First-principles data

| Compound | Space group | System | Method | Remark | Result |
|---|---|---|---|---|---|
| BaN4 | P-1 | - | r2SCAN meta-GGA | - | elastic stiffness constant C11 72.0 GPa; elastic stiffness constant C12 20.7 GPa; elastic stiffness constant C13 42.8 GPa; elastic stiffness constant C22 59.7 GPa; elastic stiffness constant C23 29.4 GPa; elastic stiffness constant C33 68.7 GPa |
| orthorhombic NdRhO3(001) with a cubic Li2Te(110) overlayer | - | - | r2SCAN+rVV10 with HSE06 band edges | 4f levels left out | VBO (Li2Te − NdRhO3) 0.27 eV; CBO (Li2Te − NdRhO3) 0.93 eV |
| IrPt7 | Fm-3m | - | r2SCAN+SOC | - | density of states within about 0.2 eV of the Fermi energy 1.444 states/eV per atom |
| BaHgBe2F8 | C2/m | - | r2SCAN shifted to the HSE06 gap | - | direct-transition absorption onset at α = 1 × 10⁴ cm⁻¹ 6.19 eV; computed absorption threshold measured from the band-gap energy 0.55 eV; direct-transition absorption onset at α = 10 × 10⁴ cm⁻¹ 7.12 eV; α_dir(589 nm) 0.00 per μm; photovoltaic efficiency limit of a 0.5 μm film from direct optical transitions 0.0 % |
| Ac2InSbO7 | Imma | - | r2SCAN shifted to the HSE06 gap | - | RI at 589 nm (along a) 2.02; refractive index at 589 nm for light polarized along b 2.01; refractive index along the c axis at 589 nm 2.01 |
| MgZn3Te4 | P-4m2 | - | r2SCAN meta-GGA | - | average volume per atom 30 Å³ per atom |
| SrNiAl4Si2 | P4/mmm | - | r2SCAN meta-GGA | - | average volume per atom 18 Å³ per atom |
| CuAl5Se8 | P-42m | at a temperature of 600 K | r2SCAN meta-GGA | - | κL along a 3.3 W/mK; κ_lat (b axis) 3.3 W/mK; c-axis phonon thermal conductivity kph 1.9 W/mK |